Calculated properties

compound; symmetry; method; elastic tensor component C33 [GPa]; elastic tensor component C44 [GPa]; Poisson's ratio ν_H in the Hill approximation; isotropic aggregate V_P [km/s]; polycrystalline shear wave velocity [km/s]; θ_D from the mean sound velocity [K]
Ba3Ta2O8; R-3m; DFT (PBEsol); 187.5; 19.87; 0.348; 4.022; 1.944; 252.6